Computed values

According to optB88-vdW, LaSr2SbO6 (C2/m, #12) has an atomic volume of 15.6 Å^3/atom.

At the r2SCAN level, the (11-20) surface of Na3VO4 (P63mc) shows a surface energy σ of 0.41 J m⁻².

According to r2SCAN+rVV10, amorphous AlSiLiSrOx (Al:Si:Li:Sr = 53:28:11:8) (remark: a learned potential made the glass) has a minimum thermal conductivity at room temperature (Cahill-Pohl model) of 1.2 W/(m·K), a high-temperature k_min from the Cahill model of 1.4 W/(m·K), a longitudinal sound speed cL of 6.22 km s⁻¹ and a transverse sound speed cT of 3.51 km s⁻¹.

At the r2SCAN level, YMg2Sn3 (Cmmm) shows a ħω_p (intraband, unscreened) of 6.22 eV, a smallest principal value of unscreened ħω_p of 5.17 eV, a ħω of the lowest plasmon of 13.27 eV, a LSPR quality factor −ε′/ε″ (λ = 633 nm) of 0.63, a solar absorptance αs (opaque) of 29 % and a visible light transmission (VLT) through a 10 nm film of 24 %.

At the r2SCAN shifted to the HSE06 gap level, Ce3Ba2O8 (C2/m, #12) shows a zero-frequency electronic refractive index of 1.94, a high-frequency relative permittivity of 3.78, a real part of the complex refractive index at 589 nm of 1.99, a long-wavelength birefringence of 0.146, a 589 nm birefringence of 0.166 and an Abbe value of 25.

According to PBE, hexagonal diiron phosphide has a second-order elastic constant C33 of 308 GPa, a second-order elastic constant C44 of 105 GPa and a second-order elastic constant C66 of 97.7 GPa.

At the r2SCANh level, Cu15Ba16KO24 (Cm, #8) shows a calculated energy band gap of 3.12 eV.

According to r2SCAN with HSE06 band edges, Mg on Li's site in NaLi3SiO4 (I41/a) (site 16f at 0.03 0.09 0.56, in the growth that favours it most) (remark: further charges may be stable) has an E_form at the VBM (q = +1) of -3.73 eV.

According to r2SCAN, SnIn4Sr5 (P4/mmm, #123) has a reflectance at 450 nm of 59 %, a reflectance at 550 nm of 51 %, a reflectance at 633 nm of 67 % and a reflectance at 650 nm of 68 %.

According to r2SCAN+rVV10, SrAl2As2 (R-3m) has an average on-site force constant of Sr of 81 N/m, an average on-site force constant of Al of 127 N/m and an average on-site force constant of As of 132 N/m.

According to r2SCAN, ZrSe2S (P2_1/m, #11) has a r2SCAN band gap without spin-orbit coupling of 0.81 eV.

According to r2SCAN+rVV10 shifted to the HSE06 gap, C10H24Br2GeP2 (C2/c, #15) has a zero-frequency electronic refractive index of 1.82, a high-frequency relative permittivity of 3.32, a real part of the complex refractive index at 589 nm of 1.87, a long-wavelength birefringence of 0.118, a 589 nm birefringence of 0.144 and an Abbe value of 26.

At the r2SCAN level, La2InRhO6 (P21/c) shows a stiffness coefficient c46 of 0.3 GPa.

At the HSE06 + spin-orbit coupling level, valence-band holes in SnNb2O6 (tin niobate) (R3, #146) shows a Seebeck coefficient S at T = 600 K and doping concentration 1e+18 cm⁻³ of 749 uV/K, a Seebeck coefficient S at T = 600 K and doping concentration 1e+19 cm⁻³ of 551 uV/K, a Seebeck coefficient S at T = 600 K and doping concentration 1e+20 cm⁻³ of 351 uV/K and a Seebeck coefficient S at T = 600 K and doping concentration 1e+21 cm⁻³ of 141 uV/K.

At the LDA level, ordered Rb0.25K0.25Na0.5Mg0.25Zn0.75P (Cm, #8) (remark: doubtful: it includes the strain energy of another functional's geometry) shows a K2Na2MgZn3P4–Rb2Na2MgZn3P4 mixing energy (Fmm2 endmembers as reference) of 3.236 meV atom⁻¹.

At the r2SCAN+rVV10 level, V2Se9 (C2/c, #15) (T/K = 300) shows a frequency at 50% cumulative lattice thermal conductivity of 32 1/cm and a frequency at 90% cumulative lattice thermal conductivity of 68 1/cm.

According to r2SCAN, Zn6Co (Cmmm, #65) has a stiffness coefficient c11 of 176 GPa, a stiffness coefficient c12 of 82.5 GPa, a stiffness coefficient c13 of 43.0 GPa, a stiffness coefficient c22 of 171 GPa, a stiffness coefficient c23 of 81.3 GPa and a stiffness coefficient c33 of 149 GPa.

At the PBEsol level, orthorhombic Cu2GeSe3 (Imm2) (+1% biaxial strain in the (010) plane) shows a DOS near EF (about ±0.2 eV) of 0.170 states/eV per atom, an elastic strain energy of 1.710 meV atom⁻¹ and a ⟨σ∥⟩ (tension positive) of 1.260 GPa.

According to HSE06, P on Al's site in GaAlP2 (P-4m2) has a charge-state transition level (+2/+1) referenced to the VBM of 1.26 eV, a charge-state transition level (+1/0) referenced to the VBM of 1.43 eV, a charge-state transition level (+1/0) under the CBM of 0.86 eV, a charge-state transition level (0/−1) referenced to the VBM of 2.26 eV and a charge-state transition level (0/−1) under the CBM of 0.03 eV.

According to r2SCAN, a (010)-oriented surface of SnTi3O8 (Immm, #71) has a surface ionization potential of 8.00 eV.

At the HSE06 level, the (100) surface of Al2GeO4F2 (Pnma) (ending in 2 O over O, from the bulk band edges) shows a surface EA of 4.08 eV.

According to r2SCAN, CrHfN2 (R-3m) has a wavelength of the dip in reflectivity of 660 nm and a reflectance at the local minimum of the reflection spectrum of 21 %.

At the HSE06 + spin-orbit coupling level, valence-band holes in Bi2AlLiRb2 (Ibam, #72) shows a Seebeck coefficient S at room temperature and doping concentration 1e+18 cm⁻³ of 436 uV/K, a Seebeck coefficient S at room temperature and doping concentration 1e+19 cm⁻³ of 240 uV/K and a Seebeck coefficient S at room temperature and doping concentration 1e+20 cm⁻³ of 63 uV/K.

According to r2SCAN, Cu3Sr2O5 (Immm, #71) (remark: has imaginary modes; without LO-TO splitting) has a highest phonon wavenumber at q = 0 (without LO–TO splitting) of 572 1/cm.